Task: estimate the DFT-r2SCAN result for hexagonal TaSi2.
Answer: relative increase in electrical resistivity with temperature at room temperature 0.40 % per K, electrical resistivity at 77 K 3.3 μΩ·cm, lowest 8 nm nanowire resistivity among the three axes at room temperature 33 μΩ·cm, current-weighted MFP at room temperature 8.7 nm, τ_Drude (300 K) 12 fs and electronic part of the thermal conductivity at room temperature derived from the electrical resistivity via the W–F law 25 W/mK